{"formula": "tetragonal Na3MoO4Cl", "sg": "P4/nmm", "xc": "r²SCAN", "rms displacement at 298 K (Na, c) [Å]": 0.130, "rms displacement at 298 K (Na, perpendicular to c) [Å]": 0.124, "rms displacement at 298 K (Mo, c) [Å]": 0.096, "rms displacement at 298 K (Mo, perpendicular to c) [Å]": 0.088, "rms displacement at 298 K (O, c) [Å]": 0.129, "rms displacement at 298 K (O, perpendicular to c) [Å]": 0.125}
{"formula": "tetragonal NiCoFeF6", "sg": "P4_2nm", "xc": "r2SCAN+U", "rms displacement at 298 K (F, c) [Å]": 0.089, "rms displacement at 298 K (F, perpendicular to c) [Å]": 0.112}